Simulation summary

According to DFT (r2SCAN), Zr$_3$Rh$_4$P$_4$ (Immm, orthorhombic) has a main component V$_{zz}$ of the EFG tensor at Rh of 3.07 ×10²¹ V/m² and a η of the EFG at Rh of 0.13.
According to r2SCAN+rVV10, NaBiCl$_4$ (C2/c, monoclinic) has a main component V$_{zz}$ of the EFG tensor at Na of 0.198 ×10²¹ V/m², a η of the EFG at Na of 0.18, a magnitude of the Na quadrupole coupling constant of 0.499 MHz, a highest pure quadrupole resonance frequency of sodium of 0.251 MHz, a main component V$_{zz}$ of the EFG tensor at Bi of -8.05 ×10²¹ V/m² and a η of the EFG at Bi of 0.65.
At the DFT (r2SCAN) level, Sr$_2$ZnMoO$_6$ (P2$_1$/c, monoclinic) shows a main component V$_{zz}$ of the EFG tensor at Sr of -3.22 ×10²¹ V/m², a η of the EFG at Sr of 0.58, a magnitude of the Sr quadrupole coupling constant of 23.8 MHz, a highest pure quadrupole resonance frequency of strontium of 3.85 MHz, a main component V$_{zz}$ of the EFG tensor at Zn of 0.33 ×10²¹ V/m² and a η of the EFG at Zn of 0.22.
At the DFT (r2SCAN) level, Y3Pd2Ge4 (C2/m) shows a main component V$_{zz}$ of the EFG tensor at Pd of 2.15 ×10²¹ V/m², a η of the EFG at Pd of 0.41, a magnitude of the Pd quadrupole coupling constant of 34.2 MHz and a highest pure quadrupole resonance frequency of palladium of 9.95 MHz.
At the r2SCAN+rVV10 level, CdAu2Br8 (C2/c) shows a main component V$_{zz}$ of the EFG tensor at Cd of 0.94 ×10²¹ V/m² and a η of the EFG at Cd of 0.31.
At the r2SCAN+U level, MnP3O9 (Pccn) shows a main component V$_{zz}$ of the EFG tensor at Mn of -6.23 ×10²¹ V/m², a η of the EFG at Mn of 0.15, a magnitude of the Mn quadrupole coupling constant of 49.7 MHz and a highest pure quadrupole resonance frequency of manganese of 14.9 MHz.
According to DFT (r2SCAN), YRuP (Pnma, orthorhombic) has a main component V$_{zz}$ of the EFG tensor at Y of -3.44 ×10²¹ V/m², a η of the EFG at Y of 0.66, a main component V$_{zz}$ of the EFG tensor at Ru of 6.97 ×10²¹ V/m², a η of the EFG at Ru of 0.15, a magnitude of the Ru quadrupole coupling constant of 77.6 MHz and a highest pure quadrupole resonance frequency of ruthenium of 23.2 MHz.
According to DFT (r2SCAN), Sr2In3Ga5 (P-4m2) has a main component V$_{zz}$ of the EFG tensor at Sr of 1.58 ×10²¹ V/m², a η of the EFG at Sr of 0.13, a magnitude of the Sr quadrupole coupling constant of 11.7 MHz and a highest pure quadrupole resonance frequency of strontium of 1.94 MHz.
According to DFT (r2SCAN), Zr$_3$RhC (Cmcm, orthorhombic) has a main component V$_{zz}$ of the EFG tensor at Rh of 7.94 ×10²¹ V/m², a η of the EFG at Rh of 0.34, a main component V$_{zz}$ of the EFG tensor at C of 0.33 ×10²¹ V/m² and a η of the EFG at C of 0.47.
At the r2SCAN+rVV10 level, K$_2$GeI$_2$Cl$_2$ (I4/mmm, tetragonal) shows a main component V$_{zz}$ of the EFG tensor at K of 0.108 ×10²¹ V/m², a η of the EFG at K of 0.00, a magnitude of the K quadrupole coupling constant of 0.157 MHz, a highest pure quadrupole resonance frequency of potassium of 0.078 MHz, a main component V$_{zz}$ of the EFG tensor at Ge of -4.16 ×10²¹ V/m² and a η of the EFG at Ge of 0.00.
According to r2SCAN+rVV10, C$_4$H$_8$Cl$_2$GeO$_2$ (C2/c, monoclinic) has a main component V$_{zz}$ of the EFG tensor at Ge of 14.7 ×10²¹ V/m², a η of the EFG at Ge of 0.95, a magnitude of the Ge quadrupole coupling constant of 69.7 MHz, a highest pure quadrupole resonance frequency of germanium of 10.7 MHz, a main component V$_{zz}$ of the EFG tensor at O of -17.7 ×10²¹ V/m² and a η of the EFG at O of 0.77.
According to r2SCAN+U, SrFeIrO$_5$ (P-1, triclinic) has a main component V$_{zz}$ of the EFG tensor at Sr of 9.22 ×10²¹ V/m², a η of the EFG at Sr of 0.45, a magnitude of the Sr quadrupole coupling constant of 68.0 MHz, a highest pure quadrupole resonance frequency of strontium of 11.1 MHz, a main component V$_{zz}$ of the EFG tensor at Fe of 4.42 ×10²¹ V/m² and a η of the EFG at Fe of 0.84.
At the r2SCAN+rVV10 level, LiTl$_2$ScBr$_6$ (P2$_1$/c, monoclinic) shows a main component V$_{zz}$ of the EFG tensor at Sc of -0.165 ×10²¹ V/m², a η of the EFG at Sc of 0.80, a magnitude of the Sc quadrupole coupling constant of 0.878 MHz and a highest pure quadrupole resonance frequency of scandium of 0.175 MHz.
According to DFT (r2SCAN), EuZn$_2$P$_2$ (P-3m1, trigonal) has a main component V$_{zz}$ of the EFG tensor at Eu of -0.95 ×10²¹ V/m², a η of the EFG at Eu of 0.00, a magnitude of the Eu quadrupole coupling constant of 20.7 MHz, a highest pure quadrupole resonance frequency of europium of 6.21 MHz, a main component V$_{zz}$ of the EFG tensor at Zn of 1.02 ×10²¹ V/m² and a η of the EFG at Zn of 0.00.
At the r2SCAN+U level, CoF$_2$ (Pa-3, cubic) shows a main component V$_{zz}$ of the EFG tensor at Co of 8.51 ×10²¹ V/m², a η of the EFG at Co of 0.04, a magnitude of the Co quadrupole coupling constant of 86.4 MHz, a highest pure quadrupole resonance frequency of cobalt of 18.5 MHz, a main component V$_{zz}$ of the EFG tensor at F of -8.02 ×10²¹ V/m² and a η of the EFG at F of 0.02.
According to DFT (r2SCAN), NaNdTiO$_4$ (P4/nmm, tetragonal) has a main component V$_{zz}$ of the EFG tensor at Na of -0.41 ×10²¹ V/m², a η of the EFG at Na of 0.00, a magnitude of the Na quadrupole coupling constant of 1.03 MHz, a highest pure quadrupole resonance frequency of sodium of 0.516 MHz, a main component V$_{zz}$ of the EFG tensor at Ti of 2.41 ×10²¹ V/m² and a η of the EFG at Ti of 0.00.
According to DFT (r2SCAN), LaNiB$_4$ (I4/mmm, tetragonal) has a main component V$_{zz}$ of the EFG tensor at Ni of -2.86 ×10²¹ V/m², a η of the EFG at Ni of 0.77, a magnitude of the Ni quadrupole coupling constant of 11.2 MHz and a highest pure quadrupole resonance frequency of nickel of 6.12 MHz.
At the DFT (r2SCAN) level, Zr$_6$InC (R-3, rhombohedral) shows a main component V$_{zz}$ of the EFG tensor at Zr of -8.89 ×10²¹ V/m², a η of the EFG at Zr of 0.25, a magnitude of the Zr quadrupole coupling constant of 37.8 MHz, a highest pure quadrupole resonance frequency of zirconium of 11.2 MHz, a main component V$_{zz}$ of the EFG tensor at In of 1.81 ×10²¹ V/m² and a η of the EFG at In of 0.00.
According to DFT (r2SCAN), Ac$_2$PtO$_4$ (Cmce, orthorhombic) has a main component V$_{zz}$ of the EFG tensor at Ac of 22.4 ×10²¹ V/m² and a η of the EFG at Ac of 0.21.
According to r2SCAN+U, CuCoCrO$_4$ (P4$_1$22, tetragonal) has a main component V$_{zz}$ of the EFG tensor at Cu of -20.4 ×10²¹ V/m², a η of the EFG at Cu of 0.01, a magnitude of the Cu quadrupole coupling constant of 108 MHz, a highest pure quadrupole resonance frequency of copper of 54.2 MHz, a main component V$_{zz}$ of the EFG tensor at Co of 1.13 ×10²¹ V/m² and a η of the EFG at Co of 0.29.
According to r2SCAN+rVV10, C$_6$H$_4$ClN$_3$O$_4$ (P2$_1$, monoclinic) has a main component V$_{zz}$ of the EFG tensor at Cl of 36.9 ×10²¹ V/m², a η of the EFG at Cl of 0.12, a magnitude of the Cl quadrupole coupling constant of 72.8 MHz and a highest pure quadrupole resonance frequency of chlorine of 36.5 MHz.
At the r2SCAN+rVV10 level, Ba2IrAgN (P4/mmm) shows a main component V$_{zz}$ of the EFG tensor at N of -4.32 ×10²¹ V/m², a η of the EFG at N of 0.00, a magnitude of the N quadrupole coupling constant of 2.13 MHz and a highest pure quadrupole resonance frequency of nitrogen of 1.60 MHz.
According to DFT (r2SCAN), AuAsTeO$_6$ (P-31c, trigonal) has a main component V$_{zz}$ of the EFG tensor at O of -12.7 ×10²¹ V/m², a η of the EFG at O of 0.72, a magnitude of the O quadrupole coupling constant of 7.89 MHz and a highest pure quadrupole resonance frequency of oxygen of 2.19 MHz.
According to DFT (r2SCAN), HfMoN$_2$ (Pnma, orthorhombic) has a main component V$_{zz}$ of the EFG tensor at Hf of 11.5 ×10²¹ V/m², a η of the EFG at Hf of 0.30, a magnitude of the Hf quadrupole coupling constant of 937 MHz, a highest pure quadrupole resonance frequency of hafnium of 199 MHz, a main component V$_{zz}$ of the EFG tensor at Mo of -3.67 ×10²¹ V/m² and a η of the EFG at Mo of 0.86.
According to DFT (r2SCAN), CaAl2Si2O8 (P21) has a main component V$_{zz}$ of the EFG tensor at Ca of 4.74 ×10²¹ V/m², a η of the EFG at Ca of 0.39, a magnitude of the Ca quadrupole coupling constant of 4.67 MHz and a highest pure quadrupole resonance frequency of calcium of 0.986 MHz.
At the DFT (r2SCAN) level, MnPd$_4$Pt (P2/m, monoclinic) shows a main component V$_{zz}$ of the EFG tensor at Mn of 2.62 ×10²¹ V/m², a η of the EFG at Mn of 0.46, a magnitude of the Mn quadrupole coupling constant of 20.9 MHz and a highest pure quadrupole resonance frequency of manganese of 6.04 MHz.
According to r2SCAN+rVV10, Y$_8$PdGe$_3$Te$_4$ (R-3m, rhombohedral) has a main component V$_{zz}$ of the EFG tensor at Pd of -1.73 ×10²¹ V/m², a η of the EFG at Pd of 0.00, a magnitude of the Pd quadrupole coupling constant of 27.7 MHz, a highest pure quadrupole resonance frequency of palladium of 8.30 MHz, a main component V$_{zz}$ of the EFG tensor at Ge of -1.58 ×10²¹ V/m² and a η of the EFG at Ge of 0.96.
According to DFT (r2SCAN), Ti4Ir2N (Fd-3m) has a main component V$_{zz}$ of the EFG tensor at N of 0.45 ×10²¹ V/m², a η of the EFG at N of 0.00, a magnitude of the N quadrupole coupling constant of 0.220 MHz and a highest pure quadrupole resonance frequency of nitrogen of 0.165 MHz.
At the DFT (r2SCAN) level, Cu14AuSn (Amm2) shows a main component V$_{zz}$ of the EFG tensor at Sn of -4.72 ×10²¹ V/m² and a η of the EFG at Sn of 0.89.
At the r2SCAN+rVV10 level, KTb(C$_2$O$_4$)(SO$_4$)·H$_2$O (P2$_1$/c, monoclinic) shows a main component V$_{zz}$ of the EFG tensor at K of -1.72 ×10²¹ V/m², a η of the EFG at K of 0.30, a magnitude of the K quadrupole coupling constant of 2.51 MHz, a highest pure quadrupole resonance frequency of potassium of 1.27 MHz, a main component V$_{zz}$ of the EFG tensor at S of -1.45 ×10²¹ V/m² and a η of the EFG at S of 0.70.
At the DFT (r2SCAN) level, Hf$_5$Ru$_6$In (Immm, orthorhombic) shows a main component V$_{zz}$ of the EFG tensor at In of -0.92 ×10²¹ V/m², a η of the EFG at In of 0.10, a magnitude of the In quadrupole coupling constant of 17.1 MHz and a highest pure quadrupole resonance frequency of indium of 2.85 MHz.
According to DFT (r2SCAN), KLi2AsS4 (I-42m) has a main component V$_{zz}$ of the EFG tensor at K of 0.27 ×10²¹ V/m², a η of the EFG at K of 0.00, a magnitude of the K quadrupole coupling constant of 0.389 MHz, a highest pure quadrupole resonance frequency of potassium of 0.195 MHz, a main component V$_{zz}$ of the EFG tensor at Li of 0.144 ×10²¹ V/m² and a η of the EFG at Li of 0.00.